DFT results

Rh$_2$NiLu$_3$ (P4/mmm); r2SCAN; unit cell volume (6 atoms): 109.4 Å³
trisodium trithioarsenite (Pm$\bar{3}$m); r²SCAN+rVV10; unit cell volume: 153.2 Å³; number of formula units Z: 1; volume per atom: 21.89 Å³
Ru$_4$CeSb$_{12}$ (Im$\bar{3}$); PBEsol; cell volume: 791.5 Å³; number of formula units Z: 2
Li$_2$RbSb (Pmmn); r²SCAN+rVV10; volume of the unit cell (Z = 2): 232.6 Å³; volume per atom: 29.08 Å³
CaCu5-type LaNi5 (P6/mmm); rVV10; unit cell volume: 88.02 Å³; number of atoms in the cell: 6
hcp Mg (P63/mmc); LDA; volume of the conventional unit cell (2 atoms): 43.35 Å³; volume per atom: 21.67 Å³
Tl$_4$TeO$_5$ (P$\bar{1}$); r²SCAN+rVV10; unit cell volume (Z = 2): 361.2 Å³; volume per atom: 18.06 Å³
ordered Ga$_{0.75}$Al$_{0.25}$As (I$\bar{4}$2m); r²SCAN+rVV10; unit-cell volume: 361.0 Å³; number of atoms in the cell: 16